Calculated properties

C6H8Mn3O10P2 (P21/c) by r2SCAN+rVV10 → effective density of states at the valence band edge at room temperature 3.6e+20 cm⁻³, VB1–VB2 splitting in the spin channel of the VBM 0.00 eV, energy offset to the valence-band maximum of the other spin channel 0.75 eV
K3HgF6 (P21/c) by r2SCAN → effective density of states at the valence band edge at room temperature 6.7e+20 cm⁻³, VB1–VB2 splitting in the spin channel of the VBM 0.00 eV, energy offset to the valence-band maximum of the other spin channel 0.18 eV